DFT results

HSE06 with independent particles gives PbGd$_2$S$_4$ (I-42d) (wavelength: 193) a HSE06 absorption coefficient at 193 nm of 157.04 per μm, an ion-clamped IPA dielectric constant computed on HSE06 bands of 7.99 and an Abbe number from the HSE06 band structure of 10.2.

HSE06 with independent particles gives calcite-type FeBO3 (R-3c) (wavelength: 193) a HSE06 absorption coefficient at 193 nm of 36.91 per μm, an ion-clamped IPA dielectric constant computed on HSE06 bands of 3.95 and an Abbe number from the HSE06 band structure of 17.8.